Computed values

crystal	symmetry	method	result
Sc7Rh2Te2	Imm2	DFT (PBEsol)	unit cell volume (22 atoms) 468.2 Å³
CrNbO4	I-4m2	MACE-MPA-0 (machine-learned potential)	unit cell volume 150.7 Å³; number of atoms in the cell 12
ZnHg₄Se₂Te₃	R3m	r2SCAN meta-GGA	unit cell volume (hexagonal axes) 950.6 Å³; number of atoms in the cell 30
CaLi₂OTe	P4/mmm	DFT (PBEsol)	unit cell volume 85.12 Å³; number of atoms in the cell 5